formula  space group  theory  phonon-limited resistivity at 300 K along the best direction [μΩ cm]  ratio of the highest to the lowest resistivity by direction  phonon-limited resistivity at 77 K by Ziman's formula in r2SCAN [μΩ cm]  rise of the phonon-limited resistivity with temperature at 300 K in r2SCAN [% per K]  Drude lifetime of the electrons at 300 K in r2SCAN [fs]  plasma energy in r2SCAN [eV]
Co2LuSi2  I4/mmm  r2SCAN  7.77  2.06  1.42  0.398  23.7  4.18